At the r²SCAN+U level, the iron gold oxide FeAu₃O₆ (C2/m) shows a total magnetic moment per formula unit of 0.00 μB.

At the DFT-r2SCAN level, intermetallic Ca₂LaIr (Pnma) shows a total magnetic moment of 0.00 μB per formula unit.

According to DFT-r2SCAN, the lutetium tin sulfide Lu₂SnS₅ (Pmmn) has a magnetic moment of 0.00 μB/formula unit.

According to DFT-r2SCAN, intermetallic LiRhAl₂ (Cmcm) has a magnetic moment of 0.00 μB/formula unit.

According to OFR2, the zinc indium manganese sulfide Zn₂In₃MnS₈ (R3̄m) (remark: another spin order may be lower) has a magnetic moment of 4.00 μB/formula unit.

According to r²SCAN+rVV10, the sodium silver telluride NaAgTe₆ (Cmmm) has a magnetic moment per formula unit of 0.00 μB.

At the r²SCAN+rVV10 level, Bi2ThO4I2 (I4/mmm) shows a magnetic moment of 0.00 μB/formula unit.

According to DFT-r2SCAN, intermetallic Y₄Sc₃Pd₄ (Cmc2₁) has a net magnetic moment of 1.62 μB per formula unit.

According to r²SCAN+rVV10, the nickel gallium telluride Ni₃GaTe₂ (P6₃/mmc) has a magnetic moment of 0.00 μB/formula unit.

At the DFT-r2SCAN level, G-phase Zr₆Co₇Al₁₆ shows a magnetic moment per formula unit of 7.31 μB.

According to r²SCAN+U, clinopyroxene CaMnSi₂O₆ has a total magnetic moment of 0.00 μB/formula unit.

At the DFT-r2SCAN level, Dy₂MgSiO₆ (P2₁/c) (remark: 4f moments left out) shows a magnetic moment per formula unit of 0.00 μB.